Computed values

Within r2SCAN, Cu2Zr in P6/mmm, hexagonal is found to have an absorption of a small sphere in water (400 to 700 nm) of 16 μm²/μm³ and an absorption of a small sphere in water (700 to 1350 nm) of 3.6 μm²/μm³.

Within r2SCAN, Zn4NiBa2 in I4/mmm, tetragonal is found to have an absorption of a small sphere in water (400 to 700 nm) of 18 μm²/μm³ and an absorption of a small sphere in water (700 to 1350 nm) of 7.8 μm²/μm³.

Within r2SCAN, InTi3H in Pm-3m, cubic is found to have an absorption of a small sphere in water (400 to 700 nm) of 17 μm²/μm³ and an absorption of a small sphere in water (700 to 1350 nm) of 4.8 μm²/μm³.

Yb2YSbO6 in P21/c was studied in r2SCAN, where its absorption of a small sphere in water (400 to 700 nm) equals 8.1 μm²/μm³ and its absorption of a small sphere in water (700 to 1350 nm) equals 5.0 μm²/μm³.

Within r2SCAN, Ni5Mg7La in Imm2, orthorhombic is found to have an absorption of a small sphere in water (400 to 700 nm) of 18 μm²/μm³ and an absorption of a small sphere in water (700 to 1350 nm) of 4.8 μm²/μm³.

Within r2SCAN, Al5Ru6Zr in Immm, orthorhombic is found to have an absorption of a small sphere in water (400 to 700 nm) of 17 μm²/μm³ and an absorption of a small sphere in water (700 to 1350 nm) of 8.0 μm²/μm³.

CuRhZr4 in Cmmm, orthorhombic was studied in r2SCAN, where its absorption of a small sphere in water (400 to 700 nm) equals 14 μm²/μm³ and its absorption of a small sphere in water (700 to 1350 nm) equals 3.8 μm²/μm³.

Within r2SCAN, Pd6Cu2Ag in P-6m2 is found to have an absorption of a small sphere in water (400 to 700 nm) of 19 μm²/μm³ and an absorption of a small sphere in water (700 to 1350 nm) of 4.3 μm²/μm³.

Within r2SCAN, Ag5PtPd2 in Immm, orthorhombic is found to have an absorption of a small sphere in water (400 to 700 nm) of 21 μm²/μm³ and an absorption of a small sphere in water (700 to 1350 nm) of 5.2 μm²/μm³.

InAu2Pd5 in I4/mmm, tetragonal was studied in r2SCAN, where its absorption of a small sphere in water (400 to 700 nm) equals 19 μm²/μm³ and its absorption of a small sphere in water (700 to 1350 nm) equals 4.2 μm²/μm³.

Within r2SCAN, IrMo2Ti3 in Cmmm, orthorhombic is found to have an absorption of a small sphere in water (400 to 700 nm) of 11 μm²/μm³ and an absorption of a small sphere in water (700 to 1350 nm) of 4.8 μm²/μm³.

La4O2Se3 in C2/m, monoclinic was studied in r2SCAN, where its absorption of a small sphere in water (400 to 700 nm) equals 8.5 μm²/μm³ and its absorption of a small sphere in water (700 to 1350 nm) equals 20 μm²/μm³.

YHf3Rh4 in R-3m was studied in r2SCAN, where its absorption of a small sphere in water (400 to 700 nm) equals 18 μm²/μm³ and its absorption of a small sphere in water (700 to 1350 nm) equals 5.3 μm²/μm³.

Within r2SCAN, CaAuAl3 in I4mm is found to have an absorption of a small sphere in water (400 to 700 nm) of 13 μm²/μm³ and an absorption of a small sphere in water (700 to 1350 nm) of 6.2 μm²/μm³.

Within r2SCAN, Ga4Zn4Mg in I4/mmm, tetragonal is found to have an absorption of a small sphere in water (400 to 700 nm) of 4.1 μm²/μm³ and an absorption of a small sphere in water (700 to 1350 nm) of 1.1 μm²/μm³.

Within r2SCAN, Al4Ni2ZrSc in Amm2, orthorhombic is found to have an absorption of a small sphere in water (400 to 700 nm) of 16 μm²/μm³ and an absorption of a small sphere in water (700 to 1350 nm) of 4.1 μm²/μm³.

Al3Zr5Mg in P63/mcm, hexagonal was studied in r2SCAN, where its absorption of a small sphere in water (400 to 700 nm) equals 12 μm²/μm³ and its absorption of a small sphere in water (700 to 1350 nm) equals 5.3 μm²/μm³.

Zn3Rh5 in Cmmm, orthorhombic was studied in r2SCAN, where its absorption of a small sphere in water (400 to 700 nm) equals 14 μm²/μm³ and its absorption of a small sphere in water (700 to 1350 nm) equals 3.0 μm²/μm³.

Sn4ZnIr3Ba2 in P-4m2, tetragonal was studied in r2SCAN, where its absorption of a small sphere in water (400 to 700 nm) equals 27 μm²/μm³ and its absorption of a small sphere in water (700 to 1350 nm) equals 6.3 μm²/μm³.

AuAg2Ba2 in Amm2, orthorhombic was studied in r2SCAN, where its absorption of a small sphere in water (400 to 700 nm) equals 36 μm²/μm³ and its absorption of a small sphere in water (700 to 1350 nm) equals 7.6 μm²/μm³.

Within r2SCAN, Al4Cu3PtY2 in P-4m2, tetragonal is found to have an absorption of a small sphere in water (400 to 700 nm) of 27 μm²/μm³ and an absorption of a small sphere in water (700 to 1350 nm) of 4.4 μm²/μm³.

Within r2SCAN, Pd2SrBaAs4 in Amm2, orthorhombic is found to have an absorption of a small sphere in water (400 to 700 nm) of 25 μm²/μm³ and an absorption of a small sphere in water (700 to 1350 nm) of 7.0 μm²/μm³.

Within r2SCAN, Rh3TiLa2Ge4 in P-4m2, tetragonal is found to have an absorption of a small sphere in water (400 to 700 nm) of 20 μm²/μm³ and an absorption of a small sphere in water (700 to 1350 nm) of 5.7 μm²/μm³.

Al2TaSc in P4/mmm, tetragonal was studied in r2SCAN, where its absorption of a small sphere in water (400 to 700 nm) equals 14 μm²/μm³ and its absorption of a small sphere in water (700 to 1350 nm) equals 6.0 μm²/μm³.